Calculated properties

[DFT-PBEsol] NbWMoC3 (space group Amm2): volume of the unit cell = 126.9 Å³, number of atoms in the cell = 12
[vdW-DF-C09] PSeS (space group C2/m): volume of the unit cell = 505.0 Å³, number of formula units Z = 8
[PET-OMat-S (machine-learned potential)] FeMnPdNi (space group Pmmm): volume of the unit cell (4 atoms) = 51.82 Å³, volume per atom = 12.95 Å³
[DFT-PBE] LaAuGe (space group P63mc): volume of the unit cell = 144.6 Å³, number of formula units Z = 2
[PET-OMat-S (machine-learned potential)] LaCoO3 (space group Imma): volume of the unit cell (Z = 4) = 230.7 Å³
[DFT-PBEsol] K2LiInCl6 (space group P-3m1): volume of the unit cell (10 atoms) = 261.1 Å³
[PET-OMAD-S (machine-learned potential)] LaInSe2 (space group P21/m): volume of the unit cell = 207.7 Å³, number of formula units Z = 2, volume per atom = 25.96 Å³
[DFT-r2SCAN] CaGaAlSi (space group P3m1): volume of the unit cell = 173.3 Å³, number of formula units Z = 2
[DFT (LDA)] Pd (space group Fm-3m): volume of the unit cell = 56.71 Å³, number of atoms in the cell = 4, volume per atom = 14.18 Å³
[DFT-r2SCAN] Pd5Pt6Au (space group Immm): volume of the unit cell (Z = 2) = 367.0 Å³, volume per atom = 15.29 Å³
[r2SCAN+U] MnIn2F6 (space group Pnma): volume of the unit cell (36 atoms) = 598.3 Å³
[DFT-r2SCAN] RuPd2Au6 (space group Immm): volume of the unit cell = 300.5 Å³, number of atoms in the cell = 18, volume per atom = 16.70 Å³
[DFT (LDA)] full-Heusler FeCo2Ge: volume of the unit cell = 174.4 Å³, number of formula units Z = 4
[r2SCAN+rVV10] NaSnTe (space group P-3m1): volume of the unit cell = 220.2 Å³, number of atoms in the cell = 6, volume per atom = 36.70 Å³
[PET-OMat-S (machine-learned potential)] CrGe2 (space group Fmmm): volume of the unit cell = 168.9 Å³, number of atoms in the cell = 12, volume per atom = 14.08 Å³
[r2SCAN+rVV10] Sr2PbBiP (space group P21/m): volume of the unit cell (10 atoms) = 353.3 Å³
[r2SCAN+U] SrLaCoO4 (space group I4mm): volume of the unit cell = 177.8 Å³, number of formula units Z = 2, volume per atom = 12.70 Å³
[CHGNet 0.3.0 (machine-learned potential)] NaLaZr2O6 (space group Pmma): volume of the unit cell (20 atoms) = 277.8 Å³
[DFT-r2SCAN] Pb2Se3S (space group Fmm2): volume of the unit cell (24 atoms) = 634.4 Å³
[DFT-r2SCAN] Cs4Ta7Se14 (space group P63/m): volume of the unit cell = 1424 Å³, number of formula units Z = 2, volume per atom = 28.49 Å³
[DFT-PBEsol] MgCd2ZnO4 (space group R3m): volume of the unit cell (hexagonal axes) = 332.8 Å³, number of formula units Z = 3
[r2SCAN+rVV10] In4GaN5 (space group I-4): volume of the unit cell = 290.8 Å³, number of formula units Z = 2
[r2SCAN+rVV10] C6H9N3O2 (space group P212121): volume of the unit cell = 670.4 Å³, number of formula units Z = 4, volume per atom = 8.380 Å³
[DFT-PBE] DyCrO3 (space group Pnma): volume of the unit cell = 221.6 Å³, number of atoms in the cell = 20